{"formula": "Ta15Ru", "sg": "Pm-3m", "xc": "DFT-r2SCAN", "unit cell volume [Å³]": 284.2, "number of atoms in the cell": 16, "volume per atom [Å³]": 17.76}
{"formula": "Rb2YScS4", "sg": "P2/m", "xc": "DFT-r2SCAN", "unit cell volume [Å³]": 207.2, "number of formula units Z": 1}
{"formula": "ZrVZn4", "sg": "P63mc", "xc": "DFT-r2SCAN", "unit cell volume [Å³]": 183.2, "number of atoms in the cell": 12, "volume per atom [Å³]": 15.27}
{"formula": "LaAgSn", "sg": "P-6m2", "xc": "DFT-r2SCAN", "unit cell volume [Å³]": 80.40, "number of formula units Z": 1}